Calculated properties

orthorhombic RbUWO6 (space group Imma) by r2SCAN+U -> unit-cell volume (Z = 4) 623.9 Å³
orthorhombic Sr2Au5Al5 (space group Amm2) by DFT-r2SCAN -> unit-cell volume 494.2 Å³, number of atoms in the cell 24
orthorhombic Ta3TiCo2 (space group Fmm2) by EAM (force field) -> unit-cell volume (Z = 4) 376.2 Å³
CoNiSi4 (space group R-3m) by SevenNet-l3i5 (machine-learned potential) -> unit-cell volume (hexagonal axes) 233.7 Å³, number of formula units Z 3, volume per atom 12.98 Å³
Hg2GeTe4 (space group I-4) by rev-vdW-DF2 -> unit-cell volume (14 atoms) 476.2 Å³
tetragonal Mg2AuNi (space group P4/mmm) by DFT-PBEsol -> unit-cell volume (4 atoms) 61.95 Å³, volume per atom 15.49 Å³
monoclinic Sr2Au6InAl (space group C2/m) by DFT-r2SCAN -> unit-cell volume 483.0 Å³, number of formula units Z 2
monoclinic HfTa2TiN2 (space group Pm) by HSEsol -> unit-cell volume 78.64 Å³, number of formula units Z 1